First-principles data

Mn2ZnCs2S4 in P42/nnm, #134
functional: r²SCAN+rVV10
magnetic moment: 0.00 μB per formula unit

FeScO3 in R-3c, #167
functional: HSE
remark: another spin order may be lower
magnetic moment: 5.00 μB per formula unit

TiK2As2 in Ibam, #72
functional: r²SCAN
magnetic moment: 0.00 μB per formula unit

Ga3GdB3 in R3m, #160
functional: PW91
remark: another spin order may be lower
magnetic moment: 7.45 μB per formula unit

Rh5As2 in P63/mmc, #194
functional: r²SCAN+rVV10
magnetic moment: 0.00 μB per formula unit

Al4Sc6N3 in Cmcm, #63
functional: r²SCAN
magnetic moment: 0.00 μB per formula unit

AgCaSb in P63/mmc, #194
functional: r²SCAN+rVV10
magnetic moment: 0.00 μB per formula unit

Ga15ScAg16Te8S24 in P1, #1
functional: r²SCANh
magnetic moment: 0.00 μB per formula unit

Al8CuBi22YO48 in Pm, #6
functional: r²SCANh
magnetic moment: 0.00 μB per formula unit

Mn3LuLiO8 in P3m1, #156
functional: PBE+U
remark: another spin order may be lower
magnetic moment: 9.00 μB per formula unit

SrRuO3 in I4/mcm
functional: r²SCAN
magnetic moment: 2.00 μB per formula unit

zircon-type neodymium chromate(V)
functional: r²SCAN+U
remark: 4f moments left out
magnetic moment: 0.00 μB per formula unit